r2SCAN+U gives a (01-12)-oriented ordered Mg0.5Hg0.5NiO2 surface in P-3m1, trigonal a surface energy of 0.8 J/m2.

r2SCAN meta-GGA predicts that Co2Cr8CuFeS16 in R3m, rhombohedral has an effective density of valence states at 300 K of 2.4e+19 per cm³, a distance to the next valence band of its spin of 0.00 eV and a distance to the valence top of the other spin of 0.12 eV.